We ran r2SCAN meta-GGA on Ru4 Si3 in Pnma (for T = 600 K) (remark: metallic, and in good metals electrons carry most of the heat; the lattice part leaves out scattering by electrons, so may be too high) and found that its lattice thermal conductivity is 2.0 W/(m K), its isotopically pure lattice thermal conductivity is 2.0 W/(m K), its lattice thermal conductivity in 100 nm grains is 1.8 W/(m K), its lattice thermal diffusivity is 0.63 mm²/s, its isochoric heat capacity is 3.16 MJ/(m³ K) and its heat capacity weighted anharmonic linewidth percent of frequency is 5.3.
We ran r2SCAN+rVV10 with HSE06 band edges on a hexagonal ScB2(11-20) contact to TiO2(112) (I41/amd) (remark: this method failed a lab check: a barrier's change between two metals on one substrate) and found that its electron barrier is 0.143 eV and its hole barrier is 3.45 eV.
We ran r2SCAN meta-GGA on Hf4GaC3 in P63/mmc and found that its plasma frequency is 3.43 eV, its rms Fermi velocity is 6.54 ×10⁵ m/s, its resistivity times mean free path is 27.6 ×10⁻¹⁶ Ω m², its lowest plasma frequency is 1.65 eV, its highest plasma frequency is 4.04 eV and its resistivity times mean free path along best axis is 20.1 ×10⁻¹⁶ Ω m².
When Cu2 Hg1 S2 Se1 Sn1 Te1 in Cm is calculated with PBEsol+D3(BJ) (remark: doubtful: it includes the strain energy of another functional's geometry), the formation energy is -0.23 eV/atom.
We ran r2SCAN+rVV10 with HSE06 band edges on rhombohedral GeSb2Te4(0001)/hexagonal WS2(0001) and found that its valence offset (film less substrate) is 0.81 eV.
We ran r2SCAN meta-GGA on Cu1 S1 Sc1 Se1 in P3m1 and found that its lowest optical phonon at the zone centre (negative if imaginary) is 86.84 cm⁻¹, its mean lattice thermal conductivity at 300 K is 2.827 W/(m K), its lattice thermal conductivity across the c axis at 300 K is 3.111 W/(m K), its lattice thermal conductivity along the c axis at 300 K is 2.260 W/(m K) and its mean lattice thermal conductivity at 300 K with a single isotope of each element is 2.837 W/(m K).
When CoS2 in Pnma is calculated with r2SCAN meta-GGA, the electrons per atom (filled shells, Co 3d) is 7.7, the band centre from the valence band top (filled shells, Co 3d) is -2.57 eV, the electrons per atom (filled shells, S 3p) is 4.3 and the band centre from the valence band top (filled shells, S 3p) is -4.62 eV.
We ran r2SCAN+rVV10 on Ba1 Bi4 Sr1 in Pm and found that its resistivity times mean free path along worst axis is 228 ×10⁻¹⁶ Ω m².